1. B$_{2}$PtRh [F222]: MS-B86bl (remark: doubtful: the cell and its end members may not have kept one structure) mixing enthalpy with respect to I4/mmm PtB and I4/mmm RhB 1.642 meV/atom